| formula | symmetry | theory | vibrational free energy (50 K) [meV/atom] | vibrational free energy (100 K) [meV/atom] | vibrational free energy (200 K) [meV/atom] | vibrational free energy (298 K) [meV/atom] | vibrational free energy (600 K) [meV/atom] | vibrational free energy (1000 K) [meV/atom] |
|---|---|---|---|---|---|---|---|---|
| NiO6Sr3Zn | R-3c | r2SCAN+U | 57 | 55 | 45 | 26 | -68 | -251 |
| Ba2MgSb2 | Ibam | r2SCAN+rVV10 | 19 | 11 | -18 | -60 | -230 | -517 |
| ScPSe4 | C2/m | r2SCAN+rVV10 | 34 | 29 | 9 | -22 | -159 | -398 |
| CaLa2Te4 | I-42d | r2SCAN+rVV10 | 18 | 11 | -19 | -59 | -229 | -515 |
| AgAlP2Se6 | C2 | r2SCAN+rVV10 | 34 | 29 | 8 | -23 | -162 | -403 |